Simulation summary

## Fm-3m NdSe(100) on Pm-3m ScF3(100)
r2SCAN+rVV10 results
shortest nearest-neighbour distance across the interface: 2.37 angstrom
interface dipole (ID): -1.03 eV

## Na3Ca3GaP4 (P63mc), (10-10) surface, ending in Ca over 2 Na
DFT-r2SCAN results
specific surface energy: 0.54 J m-2

## CdS₆Zn₅ (#146), +3% strain applied along the [112̄0] axis
SOGGA results
average electron effective mass: 0.15 m₀

## Mn4NiPt5 (Pmmm)
DFT-r2SCAN results
average QTAIM atomic volume of Mn: 10.1 Å^3
average QTAIM atomic volume of Ni: 10.5 Å^3
average QTAIM atomic volume of Pt: 18.5 Å^3

## MoP (#187), under biaxial strain of -1% in the (112̄0) plane
DFT-r2SCAN results
intrinsic resistivity at 300 K: 10.7 micro-ohm cm

## CaCu₂Ni (#166)
DFT-r2SCAN results
main component V_zz of the EFG tensor at Cu: -4.45 ×10²¹ V/m²
electric field gradient asymmetry η at the copper nucleus: 0.95
magnitude of e²qQ/h at the Cu site: 23.7 MHz
highest pure quadrupole resonance frequency of copper: 13.5 MHz

## AtBi₃O₄ (#123)
DFT-r2SCAN results
threshold energy for strong absorption (10 per micrometer): 2.868 eV
R(589 nm): 23.68 %
index of refraction n for 589 nm light: 2.877
optical extinction coefficient at a wavelength of 589 nm: 0.218
index of refraction n for 193 nm light: 1.948
optical extinction coefficient at a wavelength of 193 nm: 1.797

## Co4Ni5 (I4/mmm)
DFT-r2SCAN results
worst-axis ρ_0λ: 7.54 ×10⁻¹⁶ Ω m²
degree of transport spin polarisation: 66 %